First-principles data

compound & symmetry & theory & n(Zn 3d) per atom summed over filled states & barycentre of the filled part of the Zn 3d band referenced to the Fermi energy [eV] \\
\hline
hexagonal Ir2LaZn3 & P6/mmm & r²SCAN & 9.9 & -7.46 \\